First-principles data

We ran DFT-r2SCAN on La5Zn4Sn [P4/mmm] and found that its average Bader volume per La atom is 25.7 Å³, its average Bader volume per Zn atom is 27.1 Å³ and its average Bader volume per Sn atom is 36.2 Å³.
We ran DFT-HSE06 on Ce2AlTaN5 [Cmc21] and found that its max abs(m) in Ce atomic spheres is 0.66 μB.
We ran optB88-vdW on monoclinic ordered Cd2Sn0.5Si0.5O4 [P2/m] and found that its harmonic average of the effective mass of holes over crystal directions is 4.913 m_e.
We ran PBEsol with the coupling to phonons on orthorhombic Ga5Ag5Sr2 [Pmmm] and found that its electronic specific heat coefficient γ is 16.74 mJ/(mol K²).
When Mg3Bi [Pm-3m] is calculated with DFT-r2SCAN, the interband imaginary permittivity ε″ at 0.5 eV is 42, the interband imaginary permittivity ε″ at 0.75 eV is 65, the interband imaginary permittivity ε″ at 1 eV is 27, the interband imaginary permittivity ε″ at 1.25 eV is 23, the interband imaginary permittivity ε″ at 1.5 eV is 22 and the interband imaginary permittivity ε″ at 2 eV is 21.
We ran DFT-r2SCAN on NaSr4GdAg6(AsO4)6 [P-1] and found that its V/N is 14.8 A^3/atom.
We ran r2SCAN+rVV10 on HfNbSi2C4 [P3m1] and found that its DOS near EF (about ±0.2 eV) is 0.361 states/eV per atom.
When tetragonal Mo5W2Ta [I4/mmm] is calculated with DFT-r2SCAN, the B0 is 277 GPa.
We ran DFT-r2SCAN on monoclinic Bi5Ba5O13 [C2] and found that its energy separation ΔE to the next valence band is 0.17 eV.
We ran DFT-r2SCAN on tetragonal Al2RuNi9 [P4/mmm] and found that its magnetization is 0.51 T and its spin polarization at the Fermi level is -40 %.
We ran DFT-r2SCAN on monoclinic PdTa18Ge11 [C2] and found that its ρ is 13.96 g/cm3, its ΔE vs. competing phases is 83 meV/atom, its cohesive energy is 6.67 eV atom⁻¹ and its density of states at the Fermi energy is 0.44 per eV per atom.
We ran DFT-r2SCAN on tetragonal Al3RhSr [P4/nmm] and found that its minimum Rh–Al interatomic distance is 2.58 angstrom, its shortest Al–Al distance is 2.71 angstrom and its minimum Sr–Al interatomic distance is 3.25 angstrom.
When Ba3PbF8 [I4/mmm] is calculated with r2SCAN with spin–orbit coupling, the valence-band spin-splitting energy is 0.00 meV, the spin-splitting parameter α of the valence band is 0.00 eV Å, the conduction band spin-splitting energy is 0.00 meV and the k-linear conduction-band spin-splitting coefficient is 0.00 eV Å.
We ran DFT-r2SCAN on ZrGe2O6 [C2/c] and found that its Fröhlich coupling constant α for electrons is 2.51, its e⁻ polaron binding energy is 189 meV, its hole Fröhlich coupling constant is 5.47 and its mean longitudinal optical phonon energy is 73 meV.
We ran r2SCAN with HSE06 band edges on Tb on Na's site in KNaS [Pnma] (remark: further charges may be stable) and found that its number of unpaired electrons outside 4f shells in charge state +2 is 0.00 and its number of unpaired electrons outside 4f shells in charge state +1 is 1.
We ran DFT-r2SCAN on monoclinic LuSeO3F [P21/m] and found that its average Bader volume per Lu atom is 11.7 Å³, its average Bader volume per Se atom is 18.2 Å³, its average Bader volume per O atom is 16.0 Å³ and its average Bader volume per F atom is 17.4 Å³.
We ran DFT-r2SCAN on Ge28Se72 glass (remark: a learned potential made the glass) and found that its static relative permittivity εr is 8.101.
When NdCu2Ge2 [I4/mmm] is calculated with r2SCAN with the coupling to phonons, the γ (r2SCAN) is 3.56 mJ/(mol K²).
When HfRhZnAl [F-43m] is calculated with DFT-r2SCAN, the occupation n_3p per Al atom is 2.7 and the EF-referenced center of mass of the occupied Al 3p partial DOS is -3.38 eV.
We ran HSE12s on tetragonal Ni2RhLu3 [P4/mmm] (same cell size and shape as Sc3RhNi2) (remark: without LO-TO splitting) and found that its highest Γ-point phonon frequency is 184 cm^-1.
We ran DFT-r2SCAN on tetragonal Zn4AuBa2Ge3 [P-4m2] and found that its elastic tensor component C11 is 98.5 GPa, its elastic tensor component C13 is 49.6 GPa, its elastic tensor component C33 is 90.1 GPa and its elastic tensor component C66 is 25.5 GPa.
We ran DFT-r2SCAN on Co2AlSi2 [P-3m1] (at 600 K) and found that its heat-carrier mean free path (median) is 17 nm, its median group speed of heat-conducting phonon modes is 4.2 km s⁻¹ and its median relaxation time of heat-carrying phonons is 3.5 ps.
We ran r2SCAN with spin–orbit coupling on holes in hexagonal Al3YC3 [P63/mmc] (remark: The undoped crystal's own electrons and holes change the coefficient by 10 μV/K or more up to 10¹⁸ per cm³ at 300 K, up to 10¹⁹ at 600 K and up to 10²⁰ at 900 K, and the second set's often at heavier doping and lower temperature too. Those values, of which some even have their sign reversed, hang on the gap, and on giving electrons and holes the same relaxation time. r2SCAN usually makes a gap too narrow. HSE06 gives these bands a gap of 0.60 eV) and found that its 600 K Seebeck coefficient when doped to 1e+18 carriers per cubic centimeter is -44 μV K⁻¹, its 600 K Seebeck coefficient when doped to 1e+19 carriers per cubic centimeter is 158 μV K⁻¹, its 600 K Seebeck coefficient when doped to 1e+20 carriers per cubic centimeter is 133 μV K⁻¹ and its 600 K Seebeck coefficient when doped to 1e+21 carriers per cubic centimeter is 62 μV K⁻¹.
When GaNpSn2Br8 [P2/m] is calculated with r2SCAN+U, the μ_Np is 3.78 μB.
We ran DFT-r2SCAN on a melilite-type Be2Dy2GeO7(2 0 1) slab (terminated by 2 O over O) and found that its surface formation energy is 1.38 J/m².
We ran r2SCAN+rVV10 on the (210) surface of BaPtBi [Pnma] and found that its surface formation energy is 0.69 J/m².
When BaSrBiSbO6 [R3] is calculated with DFT-r2SCAN, the maximum Pockels coefficient r_max is 3.34 pm/V, the maximum n³r is 34.3 pm/V and the highest n³r normalized by the relative permittivity in the field direction is 1.15 pm/V.
When tetragonal Bi2DyO4Cl [P4/mmm] (300 K) is calculated with DFT-r2SCAN, the 50% thermal conductivity accumulation frequency at 100 nm grain size is 72 cm^-1 and the 90% thermal conductivity accumulation frequency at 100 nm grain size is 329 cm^-1.
We ran DFT-r2SCAN on trigonal ordered ScTa0.5Nb0.5N2 [P3m1] (superlattice with 3/3 periodicity) and found that its ρ is 7.974 g/cm3, its avg. NN distance rNN is 2.192 angstrom, its cell length a is 3.052 angstrom, its cell length c is 32.51 angstrom, its average distance between Nb and its 6 nearest neighbours is 2.223 angstrom and its average distance between Ta and its 6 nearest neighbours is 2.218 angstrom.
We ran DFT-r2SCAN on orthorhombic NiZrSi2 [Cmcm] and found that its minimum Ni–Si interatomic distance is 2.18 angstrom and its minimum Zr–Si interatomic distance is 2.81 angstrom.
We ran DFT-r2SCAN on Ba4LaIr3O12 [C2/m] and found that its V/N is 15.3 A^3/atom.
We ran DFT-r2SCAN on orthorhombic Al3Ru2Ni [Cmmm] and found that its elastic tensor component C44 is 135 GPa, its elastic tensor component C55 is 139 GPa and its elastic tensor component C66 is 124 GPa.